GaEuF6 [Fm-3m] by DFT-r2SCAN → volume 17.4 Å³/atom
W2Mo3Si3 [I4/m] by DFT-r2SCAN → volume 14.2 Å³/atom
Sn15AcLaBa15O48 [P1] by B3LYP → volume 14.8 Å³/atom
NiBi2O4 [P2_1/c] by r2SCAN+rVV10 → volume 14.9 Å³/atom
SrAu2Te2 [P-3m1] by r2SCAN+rVV10 → volume 29.4 Å³/atom
PtNi3O6 [R3] by r2SCAN+U → volume 9.9 Å³/atom
ZnAg5Sc6 [Cmmm] by DFT-r2SCAN → volume 19.7 Å³/atom
SnPt4Ca2Si3 [P-4m2] by DFT-r2SCAN → volume 18.5 Å³/atom